Simulation summary

CsAgUSe3 (space group Cmcm) | HSE06 | calculated band gap 1.87 eV